Crystal; Space group; Functional; Result
Rb2NiVS4; Fddd; r2SCAN+rVV10; "field gradient Vzz (Rb) 2.64 ×10²¹ V/m²; field gradient's asymmetry (Rb) 0.96; quadrupole coupling size (Rb) 8.52 MHz; highest NQR line (Rb) 4.87 MHz; field gradient Vzz (Ni) -14.0 ×10²¹ V/m²; field gradient's asymmetry (Ni) 0.22"
LaScZrIr2; I-4m2; r2SCAN; "reflectance (450 nm) 47 %; reflectance (550 nm) 49 %; reflectance (633 nm) 48 %; reflectance (650 nm) 49 %"